At the DFT-HSE06 level, Cu2CoCl4 (space group I-42m) shows a calculated band gap E_g of 3.04 eV.

According to DFT-HSE06, chloraluminite (AlCl3·6H2O) has a calculated band gap E_g of 6.66 eV.

According to PBE0, Cd3ZnS2Te2 (space group P3m1) has a calculated band gap E_g of 1.69 eV.

According to DFT-r2SCAN, a (100)-oriented surface of BaPdSiGe2 (space group I4mm) (film thickness 9.0 Å) has a calculated band gap E_g of 0.00 eV.